Q: What does HSE06+SOC give for As8Te9 (space group R-3m)?
A: The intrinsic S at T = 300 K (DOS scattering model) is -26 μV/K and the intrinsic S at T = 600 K (DOS scattering model) is -14 μV/K.

Task: estimate the r2SCAN+SOC result for BeGeP2 (space group I-42d) (remark: The undoped crystal's own electrons and holes change the coefficient by 10 μV/K or more up to 10¹⁸ per cm³ at 900 K, and the second set's often at heavier doping and lower temperature too. Those values hang on the gap, and on giving electrons and holes the same relaxation time. r2SCAN usually makes a gap too narrow. HSE06 gives these bands a gap of 1.58 eV).
Answer: intrinsic S at T = 600 K (DOS scattering model) -278 μV/K and intrinsic S at T = 900 K (DOS scattering model) -155 μV/K

Q: What does r2SCAN+SOC give for tetragonal FePdSb2Zr2 (space group I-42d, no. 122) (remark: The undoped crystal's own electrons and holes change the coefficient by 10 μV/K or more up to 10¹⁸ per cm³ at 600 K and up to 10¹⁹ at 900 K, and the second set's often at heavier doping and lower temperature too. Those values, of which some even have their sign reversed, hang on the gap, and on giving electrons and holes the same relaxation time. HSE06 gives these bands a gap of 1.12 eV)?
A: The intrinsic S at T = 600 K (DOS scattering model) is -605 μV/K and the intrinsic S at T = 900 K (DOS scattering model) is -404 μV/K.

Q: What does r2SCAN+SOC give for monoclinic AlGaIn2Te4 (space group C2, no. 5) (remark: The undoped crystal's own electrons and holes change the coefficient by 10 μV/K or more up to 10¹⁹ per cm³ at 600 K and up to 10²⁰ at 900 K, and the second set's often at heavier doping and lower temperature too. Those values, of which some even have their sign reversed, hang on the gap, and on giving electrons and holes the same relaxation time. r2SCAN usually makes a gap too narrow. HSE06 gives these bands a gap of 0.70 eV)?
A: The intrinsic S at T = 300 K (DOS scattering model) is -417 μV/K, the intrinsic S at T = 600 K (DOS scattering model) is -182 μV/K and the intrinsic S at T = 900 K (DOS scattering model) is -135 μV/K.